First-principles data

KNaTl2I4 (P2/m, monoclinic); DFT-r2SCAN; unit cell volume: 333.6 Å³; number of formula units Z: 1
NaAgCuAuS2 (P2/c, monoclinic); DFT-HSE06; cell volume: 487.2 Å³; number of formula units Z: 4; volume per atom: 20.30 Å³
U2RuGa8 (P4/mmm, tetragonal); DFT-r2SCAN; unit cell volume: 204.2 Å³; number of atoms in the cell: 11; volume per atom: 18.56 Å³
CaPbSe2 (P4/mmm, tetragonal); DFT (LDA); cell volume V: 104.5 Å³; number of atoms in the cell: 4
Y4ZnGa3 (Imm2); MACE-MPA-0 (machine-learned potential); volume of the conventional unit cell: 386.8 Å³; number of formula units Z: 2; volume per atom: 24.18 Å³
Sr3LaTaAl3O12 (Amm2); vdW-DF-C09; unit cell volume (40 atoms): 458.5 Å³; volume per atom: 11.46 Å³
YSc6Zr (P-6m2); DFT-r2SCAN; cell volume: 204.7 Å³; number of formula units Z: 1
Y3Sb2Te (Immm); r2SCAN+rVV10; conventional cell volume: 352.2 Å³; number of formula units Z: 2; volume per atom: 29.35 Å³
SrPd2InSn (P21/m); DFT-r2SCAN; conventional cell volume (10 atoms): 233.8 Å³; volume per atom: 23.38 Å³
NdAgTe2 (P-3m1, trigonal); DFT-r2SCAN; cell volume V: 121.5 Å³; number of formula units Z: 1
SnSi2Ge3 (I-4m2, tetragonal); DFT-r2SCAN; unit cell volume (12 atoms): 282.6 Å³; volume per atom: 23.55 Å³
Pb2SnSe3 (P-3m1, trigonal); SevenNet-0 (machine-learned potential); volume of the unit cell (6 atoms): 176.0 Å³
Ca3Ni8Ag (Cm, monoclinic); DFT-r2SCAN; unit-cell volume: 358.1 Å³; number of formula units Z: 2; volume per atom: 14.92 Å³
CoPtCu12 (R-3, rhombohedral); DFT-HSE06 (remark: not the ground state); unit-cell volume (hexagonal axes): 516.8 Å³; number of formula units Z: 3
bcc lithium; DFT-PBE; conventional cell volume: 40.54 Å³; number of atoms in the cell: 2; volume per atom: 20.27 Å³
Fe13In2Ga (Amm2, orthorhombic); PET-OMat-S (machine-learned potential); unit-cell volume (32 atoms): 414.2 Å³